formula & symmetry & functional & calculated smallest direct gap including spin–orbit coupling (SOC) [eV] \\
\hline
Rb2PbCeO4 & P2/m & r²SCAN & 1.49 \\
β-potassium ditelluride & P63/mmc & r2SCAN+rVV10 & 0.70 \\